formula & symmetry & theory & remark & result \\
\hline
SnB5O7F3 & Cmc2_1 & DFT-r2SCAN & - & formation energy per atom -2.58 eV atom⁻¹ \\
amorphous Ta52Ge48 oxide & - & r2SCAN+rVV10 & a learned potential made the glass & mass density ρm 5.78 g/cc \\